PET-OMat-S (machine-learned potential) predicts that FeTi2S4 (Fd-3m) has a volume of the conventional unit cell (56 atoms) of 1004 Å³.
EAM (force field) predicts that Mo3Pt (P2/m) (remark: doubtful: it relaxed to a cell whose proportions differ from the given one's by over 8%) has a volume of the conventional unit cell of 62.75 Å³ and a number of formula units Z of 1.
r2SCAN gives La2Ir3Al5 (Ibam) a volume of the conventional unit cell of 764.4 Å³ and a number of formula units Z of 4.
r2SCAN predicts that AgNpO4 (P21/c) has a volume of the conventional unit cell (Z = 2) of 179.3 Å³.
r2SCAN predicts that AgZn3Al2 (Pmc21) has a volume of the conventional unit cell of 185.4 Å³ and a number of formula units Z of 2.
r2SCAN gives InGa3BAs5 (R3m) a volume of the conventional unit cell (hexagonal axes, Z = 3) of 661.8 Å³.
PET-OMat-S (machine-learned potential) gives La10CuAu (I4/mmm) a volume of the conventional unit cell (Z = 2) of 796.0 Å³.
MS0 predicts that In2AlNAs2 (P3m1) has a volume of the conventional unit cell of 131.7 Å³, a number of atoms in the cell of 6 and a volume per atom of 21.94 Å³.
r2SCAN+D3(BJ) predicts that RhSb3Se6S2 (C2/m) has a volume of the conventional unit cell of 579.7 Å³ and a number of formula units Z of 2.
r2SCANh gives MgMo2O4 (Fd-3m) a volume of the conventional unit cell (56 atoms) of 653.0 Å³ and a volume per atom of 11.66 Å³.
r2SCANh predicts that RbAuSeTe2 (C2/c) has a volume of the conventional unit cell (20 atoms) of 718.5 Å³.
LDA predicts that BaSrBi (P4/nmm) has a volume of the conventional unit cell of 232.8 Å³ and a number of atoms in the cell of 6.
PBEsol gives ZrTi2Pd3GeSi2 (Cm) a volume of the conventional unit cell (18 atoms) of 309.9 Å³ and a volume per atom of 17.22 Å³.
PBEsol gives KLiAgAs (R3m) a volume of the conventional unit cell (hexagonal axes) of 299.7 Å³, a number of formula units Z of 3 and a volume per atom of 24.97 Å³.
r2SCAN gives TiGeF6 (R3) a volume of the conventional unit cell (hexagonal axes, 24 atoms) of 379.2 Å³ and a volume per atom of 15.80 Å³.
r2SCANh predicts that X2-Sc2SiO5 (C2/c) has a volume of the conventional unit cell (Z = 8) of 746.2 Å³.